Simulation summary

We ran phonons at Γ and the response to a field (r2SCAN+rVV10) on ScSbTe₃ [R3m, rhombohedral] (temperature: 600, bands: hse06, carriers: holes, doping: 19) and found that its static permittivity, as AMSET was given it is 44.0 and its polar phonon's effective energy is 16 meV.

We ran phonons at Γ and the response to a field (r2SCAN) on Sn₂Zn₂AsP₃ [C2, monoclinic] and found that its static permittivity, as AMSET was given it is 13.5 and its polar phonon's effective energy is 38 meV.

We ran phonons at Γ and the response to a field (r2SCAN) on ordered MgSe₀.₅S₀.₅ [Pna2₁, orthorhombic] (temperature: 600, bands: hse06, carriers: electrons, doping: 19) and found that its static permittivity, as AMSET was given it is 6.6 and its polar phonon's effective energy is 47 meV.

When ordered SnTe₀.₂S₀.₈ [Cmc2₁, orthorhombic] (temperature: 600, bands: hse06, carriers: holes, doping: 19) is calculated with phonons at Γ and the response to a field (r2SCAN), the static permittivity, as AMSET was given it is 24.6 and the polar phonon's effective energy is 26 meV.